Calculated properties

Q: What does r2SCAN+rVV10 give for C$_{8}$H$_{16}$B$_{2}$CaN$_{4}$ in Ccce, no. 68?
A: The H 1s electron count per atom (filled states) is 0.9 and the hydrogen 1s band centre (filled states only, valence band top at zero) is -3.20 eV.

Task: estimate the DFT (r2SCAN) result for Ba$_{3}$BiO$_{9}$Sb$_{2}$ in P$\bar{3}$m1, no. 164.
Answer: mean net atomic charge of Ba from Bader analysis 1.60 e, mean net atomic charge of Bi from Bader analysis 1.98 e, mean net atomic charge of Sb from Bader analysis 2.70 e and mean net atomic charge of O from Bader analysis -1.36 e

Task: estimate the DFT (r2SCAN) result for YRu4P2 in P42/mnm.
Answer: orbital-resolved DOS at E$_{F}$ for Y 4d (eV⁻¹ per Y atom) 0.26, orbital-resolved DOS at E$_{F}$ for Ru 4d (eV⁻¹ per Ru atom) 1.11 and orbital-resolved DOS at E$_{F}$ for P 3p (eV⁻¹ per P atom) 0.14

Task: estimate the r2SCAN with the coupling to phonons result for In$_{3}$NiRhRuZr$_{3}$ in P$\bar{6}$, no. 174.
Answer: linear specific heat coefficient at the r2SCAN level 33.51 mJ/(mol K²)

Q: What does DFT (r2SCAN) give for Sr2MnAlS5 in #1?
A: The E above hull is 52 meV per atom, the cohesive energy per atom is 4.48 eV/atom and the theoretical density is 3.44 g/cm^3.

Q: What does DFT (r2SCAN) give for Ca2InRuO6 in P21/c (remark: without LO-TO splitting)?
A: The highest Γ-point phonon frequency is 731 cm⁻¹.

Q: What does DFT (r2SCAN) give for Cr4SiS8 in F-43m?
A: The fraction of the positive contribution to thermal expansion canceled by modes with negative Grüneisen parameters at room temperature (r2SCAN) is 0.00 % and the fully quasi-harmonic mean linear thermal expansivity at room temperature computed with r2SCAN is 9.7 ×10⁻⁶ K⁻¹.

Q: What does r2SCAN+rVV10 give for HoPSe4 in P-1?
A: The interlayer slip barrier per unit area is 6.46 meV Å⁻² and the interlayer sliding barrier (at the harder gap if there are two) is 6.46 meV Å⁻².